| formula | space group | system | theory | energy relative to the unstrained cell [meV/atom] | mean in-plane stress, positive in tension [GPa] |
|---|---|---|---|---|---|
| MgCdSi₂P₄ | I4̄ | under biaxial strain of +2.4% in the (001) plane | PET-MAD-S 1.6 (machine-learned potential) | 6.768 | 2.062 |